Simulation summary

Mg3SSe2 (Cc) by an estimate of the branch point (r²SCAN) → branch-point energy relative to the valence band maximum 2.24 eV